orthorhombic Au5Ag2Sb in Cmmm / r²SCAN / optical dielectric constant (real part, 633 nm) -16 / imaginary part of the dielectric constant at a wavelength of 633 nm 14